Computed values

We ran DFT (r2SCAN) on Sr$_4$SnN$_4$ (strontium tin nitride) in P$\bar{1}$ and found that its theoretical least direct gap is 1.19 eV.

When TlAgFe2Br8 in C2/m is calculated with hybrid DFT (HSE06), the theoretical least direct gap is 2.29 eV and the theoretical band gap with spin-orbit coupling is 2.27 eV.

We ran hybrid DFT (HSE06) on LaTiSe3 in Pnma and found that its theoretical least direct gap is 1.11 eV.

When KLiSeCl$_6$ in P312 is calculated with r2SCAN+rVV10, the theoretical least direct gap is 3.23 eV.